TlHgPuCl6 (P-31c, trigonal); r2SCAN+U; E_hull: 54 meV atom⁻¹; density: 4.83 g/cm³
Ca3CoIrO6 (C2/c); r2SCAN+U; E_hull: 28 meV atom⁻¹; density: 5.86 g/cm³; DFT+SOC formation energy: -2.316 eV atom⁻¹
germanium(IV) fluoride (I4/mmm, tetragonal); r2SCAN+rVV10; E_hull: 18 meV atom⁻¹; crystal binding energy relative to isolated atoms: 4.08 eV atom⁻¹; density: 4.44 g/cm³ [experiment: GeF4 (I-43m): density 3.148 g/cm³ (solid)]
Nb3Sb(PO4)6 (R3); DFT (r2SCAN); E_hull: 0.0 meV atom⁻¹; crystal binding energy relative to isolated atoms: 5.72 eV atom⁻¹; density: 3.27 g/cm³; DFT+SOC formation energy: -2.474 eV atom⁻¹
RaAg2SnSe4 (I222, orthorhombic); r2SCAN+rVV10; E_hull: 0.0 meV atom⁻¹; crystal binding energy relative to isolated atoms: 3.63 eV atom⁻¹; density: 6.32 g/cm³; DFT+SOC formation energy: -0.841 eV atom⁻¹
C10H8N2O5 (Ima2, orthorhombic); r2SCAN+rVV10; E_hull: 262 meV atom⁻¹; crystal binding energy relative to isolated atoms: 5.16 eV atom⁻¹; density: 1.66 g/cm³
CsErS2 (P63/mmc, hexagonal); r2SCAN+rVV10 (remark: 4f levels left out); E_hull: 0.0 meV atom⁻¹; density: 5.42 g/cm³
BaAl2Br8 (P2/c, monoclinic); r2SCAN+rVV10; E_hull: 0.0 meV atom⁻¹; crystal binding energy relative to isolated atoms: 3.59 eV atom⁻¹; density: 3.60 g/cm³